With DFT-r2SCAN, we obtain for Nb2VB6 (P6/mmm) an elastic constant C11 of 641 GPa, an elastic constant C12 of 114 GPa, an elastic constant C13 of 178 GPa, an elastic constant C33 of 449 GPa and an elastic constant C44 of 230 GPa.
Calculations on BaSr₂GaO (barium strontium gallium oxide) (#123) with r2SCAN+rVV10 yield an O 2p PDOS per atom integrated over occupied states of 5.4 and a normalized first moment of the occupied O 2p projected density of states about EF of -4.20 eV.
With r2SCAN shifted to the HSE06 gap, we obtain for Rb₂WF₈ (rubidium tungsten fluoride) (#44) a static index of refraction (electronic only) of 1.53, an ε_inf of 2.34, a 589 nm refractive index of 1.54, a double refraction at long wavelengths of 0.034, a Δn(589 nm) of 0.035 and an Abbe number of 59.
Calculations on BaSr₂CoO₅ (barium strontium cobalt oxide) (#140) with r2SCAN+U yield a vibrational contribution to the free energy at 50 K of 49 meV per atom, a vibrational contribution to the free energy at 100 K of 46 meV per atom, a vibrational contribution to the free energy at 200 K of 32 meV per atom, a vibrational contribution to the free energy at 298 K of 9 meV per atom, a vibrational contribution to the free energy at 600 K of -103 meV per atom and a vibrational contribution to the free energy at 1000 K of -307 meV per atom.
Calculations on the Yb-Co-Ga compound Yb₂Co₃Ga₉ (#63) with DFT-r2SCAN yield a DOS at EF of 0.64 per eV per atom.
Calculations on hole-type charge carriers in LaNb₃O₉ (lanthanum niobium oxide) (#11) with HSE06 with spin–orbit coupling (remark: The holes are so heavy that they may hop rather than move in bands, which the calculation assumes) yield a thermoelectric power (TEP) at 900 K with doping of 1e+18 per cubic centimetre of 882 uV/K, a thermoelectric power (TEP) at 900 K with doping of 1e+19 per cubic centimetre of 684 uV/K, a thermoelectric power (TEP) at 900 K with doping of 1e+20 per cubic centimetre of 486 uV/K and a thermoelectric power (TEP) at 900 K with doping of 1e+21 per cubic centimetre of 288 uV/K.
With DFT-r2SCAN, we obtain for Cu₄SnP₁₀ (copper tin phosphide) (#160) (600 K) a κL along a in a single 100 nm grain of 1.1 W m⁻¹ K⁻¹, a lattice thermal conductivity κL of an individual 100 nm crystallite along the b axis of 1.1 W m⁻¹ K⁻¹ and a lattice thermal conductivity along the c axis within a single 100 nm grain of 1.2 W m⁻¹ K⁻¹.
Calculations on Si substituting for N in SrMoN₃ (strontium molybdenum nitride) (#1) (position 1a, x/a = 0.65, y/b = 0.38, z/c = 0.68) with r2SCAN with HSE06 band edges yield a number of unpaired spins in charge state +3 of 0.00, a number of unpaired spins in charge state +2 of 1 and a number of unpaired spins in charge state +1 of 0.00.
With SevenNet-l3i5 (machine-learned potential), we obtain for CrFeH (chromium iron hydride) (#51) a volume of 8.0 Å³/atom.
Calculations on GeTe2 (I-42d) with DFT-HSE06 yield a theoretical minimum direct band gap of 1.60 eV, a theoretical Eg (with SOC) of 0.58 eV and a theoretical minimum direct band gap with spin-orbit coupling of 1.26 eV. In the lab, GeTe2 (phase not stated) shows an optical gap of 0.81 eV (film, annealed at 120 °C, partly crystallised, Tauc plot).
Calculations on P on S's site in SrS3 (Aea2) (site 4a at 0 0 0.46) with r2SCAN+rVV10 with HSE06 band edges yield a donor level (+1/0) above Ev of 0.14 eV, a donor level (+1/0) below Ec of 1.89 eV, an acceptor level (0/-1) above Ev of 0.99 eV and an acceptor level (0/-1) below Ec of 1.03 eV.
Calculations on C₁₄H₃₀N₂O₁₄ (#2) with r2SCAN+rVV10 yield a heat of formation of -0.63 eV per atom.
With r2SCAN with HSE06 band edges, we obtain for an O interstitial in Ca₂SnO₄ (calcium tin oxide) (#74) (at the allowed chemical potentials that minimize its formation energy) (remark: further charges may be stable) a defect formation energy ΔHD,q (q = 0, EF = EV) of 1.40 eV, a defect formation energy ΔHD,q (q = -1, EF = EV) of 4.68 eV and a defect formation energy ΔHD,q (q = -2, EF = EV) of 6.95 eV.
Calculations on CaO₆I₂ (#15) with HSE06+BSE yield an Eb^exc of the direct-exciton ground state of 0.892 eV, a first bright exciton energy EX of 3.909 eV and a 589 nm refractive index with excitonic contributions included of 2.136. Measurements on CaO6I2 (lautarite, P21/c) find a refractive index of 1.84 (at 589 nm).
Calculations on Ni5Cu2Ga (I4/mmm) with DFT-r2SCAN yield an intraband plasma frequency of 4.35 eV, a √⟨v_F²⟩ of 3.95 ×10⁵ m/s, a product of electrical resistivity ρ and carrier mean free path λ of 12.0 ×10⁻¹⁶ Ω m², a min. plasma freq. of 4.31 eV, a maximum plasma frequency of 4.42 eV and a product of resistivity and electron mean free path along the most favourable axis of 11.7 ×10⁻¹⁶ Ω m².
With DFT-r2SCAN, we obtain for HfAgB (Cmcm) a N(EF) with SOC of 0.26 per eV per atom.